{"formula": "Ag-Ga compound AgGa4", "sg": "Imma", "xc": "r2SCAN meta-GGA", "E_hull [meV/atom]": 98, "cohesive energy of the solid [eV atom⁻¹]": 2.75, "electronic DOS g(E_F) [per eV per atom]": 0.35, "bare linear specific-heat coefficient γ_b [mJ/(mol K²)]": 4.15, "D_calc [g/cc]": 7.27}
{"formula": "Mg-V-Pt compound MgV2Pt9", "sg": "P4/mmm", "xc": "r2SCAN meta-GGA", "E_hull [meV/atom]": 0.0, "cohesive energy of the solid [eV atom⁻¹]": 5.77, "electronic DOS g(E_F) [per eV per atom]": 0.71, "bare linear specific-heat coefficient γ_b [mJ/(mol K²)]": 19.9, "D_calc [g/cc]": 17.5, "ΔE_f with SOC [eV atom⁻¹]": -0.567}
{"formula": "La3Cu3Au2", "sg": "Cmcm", "xc": "r2SCAN meta-GGA", "E_hull [meV/atom]": 48, "cohesive energy of the solid [eV atom⁻¹]": 4.28, "electronic DOS g(E_F) [per eV per atom]": 0.73, "bare linear specific-heat coefficient γ_b [mJ/(mol K²)]": 13.76, "D_calc [g/cc]": 8.90, "ΔE_f with SOC [eV atom⁻¹]": -0.502}
{"formula": "V-Rh-Pd compound V2Rh3Pd", "sg": "Cmmm", "xc": "r2SCAN meta-GGA", "E_hull [meV/atom]": 36, "cohesive energy of the solid [eV atom⁻¹]": 5.33, "electronic DOS g(E_F) [per eV per atom]": 0.68, "bare linear specific-heat coefficient γ_b [mJ/(mol K²)]": 9.60, "D_calc [g/cc]": 10.45}
{"formula": "Pd-Pt compound Pd7Pt5", "sg": "C2/m", "xc": "r2SCAN meta-GGA", "E_hull [meV/atom]": 56, "cohesive energy of the solid [eV atom⁻¹]": 4.74, "electronic DOS g(E_F) [per eV per atom]": 1.38, "bare linear specific-heat coefficient γ_b [mJ/(mol K²)]": 39.0, "D_calc [g/cc]": 15.64, "ΔE_f with SOC [eV atom⁻¹]": 0.018}
{"formula": "HfZrTiIn", "sg": "P4/nmm", "xc": "r2SCAN meta-GGA", "E_hull [meV/atom]": 52, "cohesive energy of the solid [eV atom⁻¹]": 4.96, "electronic DOS g(E_F) [per eV per atom]": 0.97, "bare linear specific-heat coefficient γ_b [mJ/(mol K²)]": 9.12, "D_calc [g/cc]": 8.58, "ΔE_f with SOC [eV atom⁻¹]": -0.180}
{"formula": "TaNb2Ir3", "sg": "P4/mmm", "xc": "r2SCAN meta-GGA", "E_hull [meV/atom]": 14, "cohesive energy of the solid [eV atom⁻¹]": 7.64, "electronic DOS g(E_F) [per eV per atom]": 0.73, "bare linear specific-heat coefficient γ_b [mJ/(mol K²)]": 10.38, "D_calc [g/cc]": 16.48, "ΔE_f with SOC [eV atom⁻¹]": -0.609}
{"formula": "Ti4NiIr3", "sg": "I4/mmm", "xc": "r2SCAN meta-GGA", "E_hull [meV/atom]": 47, "cohesive energy of the solid [eV atom⁻¹]": 6.39, "electronic DOS g(E_F) [per eV per atom]": 1.05, "bare linear specific-heat coefficient γ_b [mJ/(mol K²)]": 19.84, "D_calc [g/cc]": 11.81, "ΔE_f with SOC [eV atom⁻¹]": -0.790}
{"formula": "Th2NbB6C3", "sg": "P6/mmm", "xc": "r2SCAN meta-GGA", "E_hull [meV/atom]": 0.0, "cohesive energy of the solid [eV atom⁻¹]": 7.14, "electronic DOS g(E_F) [per eV per atom]": 0.23, "bare linear specific-heat coefficient γ_b [mJ/(mol K²)]": 6.4, "D_calc [g/cc]": 8.25, "ΔE_f with SOC [eV atom⁻¹]": -0.610}
{"formula": "MgIr2B2", "sg": "I4/mmm", "xc": "r2SCAN meta-GGA", "E_hull [meV/atom]": 12, "cohesive energy of the solid [eV atom⁻¹]": 6.15, "electronic DOS g(E_F) [per eV per atom]": 0.13, "bare linear specific-heat coefficient γ_b [mJ/(mol K²)]": 1.55, "D_calc [g/cc]": 11.99, "ΔE_f with SOC [eV atom⁻¹]": -0.461}
{"formula": "LaIn2Ge", "sg": "P4/mmm", "xc": "r2SCAN meta-GGA", "E_hull [meV/atom]": 51, "cohesive energy of the solid [eV atom⁻¹]": 3.69, "electronic DOS g(E_F) [per eV per atom]": 0.43, "bare linear specific-heat coefficient γ_b [mJ/(mol K²)]": 4.00, "D_calc [g/cc]": 7.23}
{"formula": "Zr5Ni2Sb (zirconium nickel antimonide)", "sg": "I4/mcm", "xc": "r2SCAN meta-GGA", "E_hull [meV/atom]": 79, "cohesive energy of the solid [eV atom⁻¹]": 5.50, "electronic DOS g(E_F) [per eV per atom]": 0.87, "bare linear specific-heat coefficient γ_b [mJ/(mol K²)]": 16.48, "D_calc [g/cc]": 7.23, "ΔE_f with SOC [eV atom⁻¹]": -0.459}
{"formula": "Mg-Au-Ga compound Mg2Au5Ga", "sg": "Pbam", "xc": "r2SCAN meta-GGA", "E_hull [meV/atom]": 34, "cohesive energy of the solid [eV atom⁻¹]": 3.31, "electronic DOS g(E_F) [per eV per atom]": 0.25, "bare linear specific-heat coefficient γ_b [mJ/(mol K²)]": 4.80, "D_calc [g/cc]": 13.37, "ΔE_f with SOC [eV atom⁻¹]": -0.396}
{"formula": "Mg-Rh-Ga compound Mg3RhGa3", "sg": "C2/m", "xc": "r2SCAN meta-GGA", "E_hull [meV/atom]": 55, "cohesive energy of the solid [eV atom⁻¹]": 3.06, "electronic DOS g(E_F) [per eV per atom]": 0.34, "bare linear specific-heat coefficient γ_b [mJ/(mol K²)]": 5.60, "D_calc [g/cc]": 5.01}
{"formula": "Pd-Pt-Au compound Pd4Pt3Au2", "sg": "C2/m", "xc": "r2SCAN meta-GGA", "E_hull [meV/atom]": 103, "cohesive energy of the solid [eV atom⁻¹]": 4.44, "electronic DOS g(E_F) [per eV per atom]": 1.23, "bare linear specific-heat coefficient γ_b [mJ/(mol K²)]": 26.01, "D_calc [g/cc]": 16.55, "ΔE_f with SOC [eV atom⁻¹]": 0.023}
{"formula": "YSc3As4 (yttrium scandium arsenide)", "sg": "Cmmm", "xc": "r2SCAN meta-GGA", "E_hull [meV/atom]": 21, "cohesive energy of the solid [eV atom⁻¹]": 5.09, "electronic DOS g(E_F) [per eV per atom]": 0.10, "bare linear specific-heat coefficient γ_b [mJ/(mol K²)]": 2.00, "D_calc [g/cc]": 5.04}
{"formula": "Nb3Ga2C (niobium gallium carbide)", "sg": "P4132", "xc": "r2SCAN meta-GGA", "E_hull [meV/atom]": 30, "cohesive energy of the solid [eV atom⁻¹]": 5.95, "electronic DOS g(E_F) [per eV per atom]": 0.26, "bare linear specific-heat coefficient γ_b [mJ/(mol K²)]": 3.72, "D_calc [g/cc]": 8.13}
{"formula": "Sr-Ni compound Sr2Ni7", "sg": "R-3m", "xc": "r2SCAN meta-GGA", "E_hull [meV/atom]": 64, "cohesive energy of the solid [eV atom⁻¹]": 3.98, "electronic DOS g(E_F) [per eV per atom]": 0.73, "bare linear specific-heat coefficient γ_b [mJ/(mol K²)]": 15.48, "D_calc [g/cc]": 7.22}
{"formula": "Co-Rh-Pt compound CoRh6Pt5", "sg": "Immm", "xc": "r2SCAN meta-GGA", "E_hull [meV/atom]": 21, "cohesive energy of the solid [eV atom⁻¹]": 5.52, "electronic DOS g(E_F) [per eV per atom]": 1.19, "bare linear specific-heat coefficient γ_b [mJ/(mol K²)]": 33.7, "D_calc [g/cc]": 16.04, "ΔE_f with SOC [eV atom⁻¹]": -0.043}
{"formula": "Ta-Pt-Cu compound TaPt2Cu", "sg": "I4/mmm", "xc": "r2SCAN meta-GGA", "E_hull [meV/atom]": 23, "cohesive energy of the solid [eV atom⁻¹]": 6.42, "electronic DOS g(E_F) [per eV per atom]": 0.32, "bare linear specific-heat coefficient γ_b [mJ/(mol K²)]": 2.96, "D_calc [g/cc]": 17.84, "ΔE_f with SOC [eV atom⁻¹]": -0.614}
{"formula": "Ta-V-Ru compound Ta2VRu3", "sg": "Pmma", "xc": "r2SCAN meta-GGA", "E_hull [meV/atom]": 63, "cohesive energy of the solid [eV atom⁻¹]": 6.92, "electronic DOS g(E_F) [per eV per atom]": 0.58, "bare linear specific-heat coefficient γ_b [mJ/(mol K²)]": 8.16, "D_calc [g/cc]": 13.24, "ΔE_f with SOC [eV atom⁻¹]": -0.349}
{"formula": "Zr3Rh4Ge4 (zirconium rhodium germanide)", "sg": "Immm", "xc": "r2SCAN meta-GGA", "E_hull [meV/atom]": 25, "cohesive energy of the solid [eV atom⁻¹]": 5.84, "electronic DOS g(E_F) [per eV per atom]": 0.52, "bare linear specific-heat coefficient γ_b [mJ/(mol K²)]": 13.6, "D_calc [g/cc]": 8.93}
{"formula": "Hf3Ti3NiSb2 (hafnium titanium nickel antimonide)", "sg": "P-62m", "xc": "r2SCAN meta-GGA", "E_hull [meV/atom]": 35, "cohesive energy of the solid [eV atom⁻¹]": 5.25, "electronic DOS g(E_F) [per eV per atom]": 0.45, "bare linear specific-heat coefficient γ_b [mJ/(mol K²)]": 9.63, "D_calc [g/cc]": 9.42, "ΔE_f with SOC [eV atom⁻¹]": -0.484}
{"formula": "Sr-Ag-Au-In compound SrAgAuIn", "sg": "R3m", "xc": "r2SCAN meta-GGA", "E_hull [meV/atom]": 79, "cohesive energy of the solid [eV atom⁻¹]": 3.10, "electronic DOS g(E_F) [per eV per atom]": 0.44, "bare linear specific-heat coefficient γ_b [mJ/(mol K²)]": 4.16, "D_calc [g/cc]": 8.17, "ΔE_f with SOC [eV atom⁻¹]": -0.484}